DFT results

- YGa₂N₃ (Cmc2₁): DFT (PBEsol) unit cell volume 314.2 Å³, number of formula units Z 4, volume per atom 13.09 Å³
- uranium(III) oxide (U₂O₃) (P3̄m1): r2SCAN meta-GGA unit cell volume 75.70 Å³, number of atoms in the cell 5, volume per atom 15.14 Å³
- CdIn₆As₄Se₄ (F4̄3m): r2SCAN+rVV10 unit cell volume 1744 Å³, number of atoms in the cell 60, volume per atom 29.07 Å³
- Hg₃ZnTe₄ (Fmm2): WC unit cell volume 1029 Å³, number of formula units Z 4